Simulation summary

At the r²SCAN level, AuMgY (P-62m) shows an Y 4d orbital occupancy per atom of 2.3, an yttrium 4d band centre (filled states only, Fermi level at zero) of -2.02 eV, an Au 5d orbital occupancy per atom of 9.6 and a gold 5d band centre (filled states only, Fermi level at zero) of -5.13 eV.
According to r²SCAN, GaZnNb4C2 (P-6m2) has a Ga 4p orbital occupancy per atom of 2.1, a gallium 4p band centre (filled states only, Fermi level at zero) of -3.01 eV, a C 2p orbital occupancy per atom of 3.1 and a carbon 2p band centre (filled states only, Fermi level at zero) of -4.70 eV.
According to r²SCAN, YBi2TaO7 (Imma) has a Ta 5d orbital occupancy per atom of 2.3, a mean energy of the filled tantalum 5d states measured from the valence band edge of -4.15 eV, an O 2p orbital occupancy per atom of 5.0 and a mean energy of the filled oxygen 2p states measured from the valence band edge of -2.54 eV.
According to r²SCAN, InIr8Y3 (R3m) has an In 5p orbital occupancy per atom of 2.0 and an indium 5p band centre (filled states only, Fermi level at zero) of -4.10 eV.
According to r²SCAN, RhPd2Bi4 (C2/m) has a Bi 6p orbital occupancy per atom of 3.1 and a bismuth 6p band centre (filled states only, Fermi level at zero) of -3.10 eV.
According to r²SCAN, AmLa3Li2Sb2O12 (P1) has a La 5d orbital occupancy per atom of 1.1, a mean energy of the filled lanthanum 5d states measured from the valence band edge of -3.83 eV, a La 4f orbital occupancy per atom of 0.2, a mean energy of the filled lanthanum 4f states measured from the valence band edge of -2.98 eV, an Am 6d orbital occupancy per atom of 1.1 and a mean energy of the filled americium 6d states measured from the valence band edge of -3.93 eV.
According to r²SCAN, Au4YGe2 (Cmmm) has a Ge 4p orbital occupancy per atom of 3.1 and a germanium 4p band centre (filled states only, Fermi level at zero) of -4.39 eV.
At the r2SCAN+rVV10 level, CsRb2YI6 (R3) shows a Cs 5p orbital occupancy per atom of 6.0, a mean energy of the filled cesium 5p states measured from the valence band edge of -7.06 eV, a Rb 4p orbital occupancy per atom of 6.0, a mean energy of the filled rubidium 4p states measured from the valence band edge of -9.66 eV, an Y 4d orbital occupancy per atom of 1.7 and an I 5p orbital occupancy per atom of 5.6.
According to r²SCAN, RhGe4 (P3121) has a Rh 4d orbital occupancy per atom of 8.3, a rhodium 4d band centre (filled states only, Fermi level at zero) of -3.35 eV, a Ge 4s orbital occupancy per atom of 1.5, a germanium 4s band centre (filled states only, Fermi level at zero) of -8.27 eV, a Ge 4p orbital occupancy per atom of 2.5 and a germanium 4p band centre (filled states only, Fermi level at zero) of -3.87 eV.
According to r²SCAN, Ga2BaTeO6 (C2/c) has a Te 5s orbital occupancy per atom of 1.4, a mean energy of the filled tellurium 5s states measured from the valence band edge of -8.24 eV, a Te 5p orbital occupancy per atom of 1.8, a mean energy of the filled tellurium 5p states measured from the valence band edge of -4.58 eV, an O 2p orbital occupancy per atom of 5.1 and a mean energy of the filled oxygen 2p states measured from the valence band edge of -2.57 eV.
According to r²SCAN, NpSi3 (Pm-3m) has a Np 6d orbital occupancy per atom of 3.3, a neptunium 6d band centre (filled states only, Fermi level at zero) of -4.58 eV, a Np 5f orbital occupancy per atom of 4.3, a neptunium 5f band centre (filled states only, Fermi level at zero) of -0.98 eV, a Si 3p orbital occupancy per atom of 2.3 and a silicon 3p band centre (filled states only, Fermi level at zero) of -3.72 eV.
According to r²SCAN, CoFe5Sc2B2 (P4/mbm) has a B 2p orbital occupancy per atom of 2.8 and a boron 2p band centre (filled states only, Fermi level at zero) of -3.81 eV.
According to r2SCAN+U, Li2FeAsO7C (P2_1/m) has an As 4p orbital occupancy per atom of 1.2, a mean energy of the filled arsenic 4p states measured from the valence band edge of -5.24 eV, an O 2p orbital occupancy per atom of 5.0 and a mean energy of the filled oxygen 2p states measured from the valence band edge of -3.08 eV.
According to r²SCAN, Ga4Co2Hf3 (P-6) has a Ga 4p orbital occupancy per atom of 2.4 and a gallium 4p band centre (filled states only, Fermi level at zero) of -3.30 eV.
At the r²SCAN level, NdPdSn (P-62m) shows a Nd 5d orbital occupancy per atom of 2.2, a neodymium 5d band centre (filled states only, Fermi level at zero) of -2.43 eV, a Pd 4d orbital occupancy per atom of 9.3, a palladium 4d band centre (filled states only, Fermi level at zero) of -3.50 eV, a Sn 5s orbital occupancy per atom of 1.4 and a tin 5s band centre (filled states only, Fermi level at zero) of -7.70 eV.
At the r²SCAN level, Au8Cu2Ge (Immm) shows a Cu 3d orbital occupancy per atom of 9.8, a copper 3d band centre (filled states only, Fermi level at zero) of -2.41 eV, an Au 5d orbital occupancy per atom of 9.7, a gold 5d band centre (filled states only, Fermi level at zero) of -4.51 eV, a Ge 4s orbital occupancy per atom of 1.8 and a germanium 4s band centre (filled states only, Fermi level at zero) of -8.43 eV.
At the r²SCAN level, BiRb3Sb2O6 (P-3m1) shows a Sb 5s orbital occupancy per atom of 1.3, a mean energy of the filled antimony 5s states measured from the valence band edge of -6.91 eV, a Sb 5p orbital occupancy per atom of 1.8, a mean energy of the filled antimony 5p states measured from the valence band edge of -3.70 eV, an O 2p orbital occupancy per atom of 5.1 and a mean energy of the filled oxygen 2p states measured from the valence band edge of -2.80 eV.
According to r²SCAN, Al2AuBaSi (I4mm) has a Ba 5p orbital occupancy per atom of 5.9, a barium 5p band centre (filled states only, Fermi level at zero) of -13.33 eV, an Au 5d orbital occupancy per atom of 9.6, a gold 5d band centre (filled states only, Fermi level at zero) of -5.55 eV, an Al 3p orbital occupancy per atom of 2.3 and an aluminum 3p band centre (filled states only, Fermi level at zero) of -3.58 eV.
According to r²SCAN, YZr2InN (P4/mmm) has an Y 4d orbital occupancy per atom of 2.1, an yttrium 4d band centre (filled states only, Fermi level at zero) of -2.50 eV, a Zr 4d orbital occupancy per atom of 2.8, a zirconium 4d band centre (filled states only, Fermi level at zero) of -2.21 eV, an In 5s orbital occupancy per atom of 1.1 and an indium 5s band centre (filled states only, Fermi level at zero) of -6.44 eV.
According to r²SCAN, Pt3BBi (C2/m) has a Bi 6p orbital occupancy per atom of 2.9 and a bismuth 6p band centre (filled states only, Fermi level at zero) of -4.40 eV.
At the r²SCAN level, Ga3Ba3N5 (P-1) shows a N 2p orbital occupancy per atom of 4.4 and a mean energy of the filled nitrogen 2p states measured from the valence band edge of -1.84 eV.
According to r2SCAN+rVV10, C10H10N4O (Cc) has a N 2p orbital occupancy per atom of 3.3 and a mean energy of the filled nitrogen 2p states measured from the valence band edge of -5.18 eV.
At the r²SCAN level, Co3Mn5 (Cmmm) shows a Mn 3d orbital occupancy per atom of 5.7, a manganese 3d band centre (filled states only, Fermi level at zero) of -2.76 eV, a Co 3d orbital occupancy per atom of 7.9 and a cobalt 3d band centre (filled states only, Fermi level at zero) of -1.98 eV.
At the r2SCAN+rVV10 level, ReFr2I6 (Fm-3m) shows a Re 5d orbital occupancy per atom of 5.6, a mean energy of the filled rhenium 5d states measured from the valence band edge of -2.58 eV, an I 5p orbital occupancy per atom of 5.4 and a mean energy of the filled iodine 5p states measured from the valence band edge of -1.60 eV.
According to r2SCAN+U+rVV10, Co2AgCs3Br8 (P-3m1) has a Cs 5p orbital occupancy per atom of 6.0, a mean energy of the filled cesium 5p states measured from the valence band edge of -7.12 eV, an Ag 4d orbital occupancy per atom of 9.9, a mean energy of the filled silver 4d states measured from the valence band edge of -2.20 eV, a Co 3d orbital occupancy per atom of 7.3 and a mean energy of the filled cobalt 3d states measured from the valence band edge of -3.40 eV.
According to r2SCAN+rVV10, C16H12CdN10O6 (P-1) has a Cd 4d orbital occupancy per atom of 9.9, a mean energy of the filled cadmium 4d states measured from the valence band edge of -6.24 eV, a C 2p orbital occupancy per atom of 2.6, a mean energy of the filled carbon 2p states measured from the valence band edge of -4.75 eV, an O 2p orbital occupancy per atom of 4.4 and a mean energy of the filled oxygen 2p states measured from the valence band edge of -3.20 eV.
At the r2SCAN+rVV10 level, C4H3Br3N2 (P-1) shows a C 2p orbital occupancy per atom of 2.5, a mean energy of the filled carbon 2p states measured from the valence band edge of -5.82 eV, a H 1s orbital occupancy per atom of 0.6, a mean energy of the filled hydrogen 1s states measured from the valence band edge of -5.91 eV, a N 2p orbital occupancy per atom of 3.3 and a mean energy of the filled nitrogen 2p states measured from the valence band edge of -5.13 eV.
At the r2SCAN+U level, SrZnNiP2O8 (P-1) shows a Zn 3d orbital occupancy per atom of 9.9, a mean energy of the filled zinc 3d states measured from the valence band edge of -4.30 eV, a Ni 3d orbital occupancy per atom of 8.2, a mean energy of the filled nickel 3d states measured from the valence band edge of -2.37 eV, a P 3p orbital occupancy per atom of 1.0 and a mean energy of the filled phosphorus 3p states measured from the valence band edge of -5.18 eV.
According to r²SCAN, cubic double perovskite TaScBa2O6 has an O 2p orbital occupancy per atom of 5.1 and a mean energy of the filled oxygen 2p states measured from the valence band edge of -1.83 eV.
At the r²SCAN level, RhCuAgZn (F-43m) shows a Rh 4d orbital occupancy per atom of 8.8, a rhodium 4d band centre (filled states only, Fermi level at zero) of -2.01 eV, a Cu 3d orbital occupancy per atom of 9.8, a copper 3d band centre (filled states only, Fermi level at zero) of -2.52 eV, an Ag 4d orbital occupancy per atom of 9.8 and a silver 4d band centre (filled states only, Fermi level at zero) of -5.34 eV.
At the r²SCAN level, CuLi4H5 (R-3m) shows a Cu 3d orbital occupancy per atom of 9.8, a mean energy of the filled copper 3d states measured from the valence band edge of -2.57 eV, a H 1s orbital occupancy per atom of 1.5 and a mean energy of the filled hydrogen 1s states measured from the valence band edge of -4.48 eV.
According to r²SCAN, ZnPtIrLa2 (P4/nmm) has a Pt 5d orbital occupancy per atom of 9.1, a platinum 5d band centre (filled states only, Fermi level at zero) of -3.27 eV, a Zn 3d orbital occupancy per atom of 10 and a zinc 3d band centre (filled states only, Fermi level at zero) of -7.48 eV.